NaBa2CeF8 in I-4m2
functional: r2SCAN+U
net moment per formula unit: 1.00 μB